Calculated properties

* tetragonal Nb14MoIn (P4/mmm): DFT (r2SCAN) V/N 18.1 Å^3/atom
* tetragonal LaBiCu2O2S2 (P4mm), O_S center, 1b site (0.5, 0.5, 0.83), under growth conditions most favorable to the defect: r2SCAN with HSE06 band edges defect formation energy ΔH_D,q (q = 0, E_F = E_V) 1.26 eV, defect formation energy ΔH_D,q (q = -2, E_F = E_V) 4.96 eV
* monoclinic In3Ga2AlP6 (Pm), at 3 GPa: DFT (PBEsol) effective mass of electrons 0.21 m0
* Cs3Sb (P63/mmc): r2SCAN+rVV10 energy above the ground-state hull 29 meV/atom, E_coh 1.83 eV per atom, mass per unit volume 4.01 g/cc, SOC-corrected formation energy -0.553 eV per atom; vs observed: Cs3Sb (phase not stated): density = 4.54 g/cm³ (X-ray density)